DFT results

crystal; symmetry; functional; remark; magnetic moment per formula unit [μB]
Fe₂GaO₄; Fd3̄m; rSCAN; -; 9.00
BaCa₃OCl₆; P6₃mc; r2SCAN+rVV10; -; 0.00
Li₇NdC₂; P4/mmm; optB88-vdW; 4f moments left out; 0.00
CeNb6Ru3; C2/m; r2SCAN meta-GGA; -; 0.00
Sc₆Sn₂O; P3̄m1; r2SCAN meta-GGA; the magnetic order is undecided; 4.85
Sr2ZrSnO6; P21/c; r2SCAN meta-GGA; -; 0.00
AlB2-type CrB2; P6/mmm; r2SCAN meta-GGA; other calculations of this phase find no net moment; 2.02
Ag₈Nb(BC₄N₄)₇(CN)₄; R3; r2SCAN meta-GGA; the magnetic order is undecided; 2.00
Sc₃Al₅O₁₂; Ia3̄d; HSE06 hybrid DFT; -; 0.00
Y3NiIn3Ge2; P-62m; r2SCAN meta-GGA; -; 0.00
MgMn₆Nb₄O₁₈; P3; r2SCAN+U; -; 2.00
PbCuF4; I4/mcm; r2SCAN+U; -; 0.00
LaAg₄F₁₂; Im3̄; r2SCAN meta-GGA; the magnetic order is undecided; 0.00
RbBS₂; R3̄c; r2SCAN meta-GGA; -; 0.00
K₂HgSe₂; C2/m; r2SCAN+rVV10; -; 0.00
CrReO₄; C2/m; r2SCAN+U; -; 0.00